{"compound": "YMnO₄", "space_group": "I4₁/amd", "method": "r²SCAN+U", "mean Bader basin volume (Y) [Å³]": 11.9, "mean Bader basin volume (Mn) [Å³]": 7.7, "mean Bader basin volume (O) [Å³]": 14.7}
{"compound": "YTaCo4B4", "space_group": "P4/mmm", "method": "r²SCAN", "mean Bader basin volume (Y) [Å³]": 13.6, "mean Bader basin volume (Ta) [Å³]": 11.9, "mean Bader basin volume (Co) [Å³]": 10.5, "mean Bader basin volume (B) [Å³]": 9.5}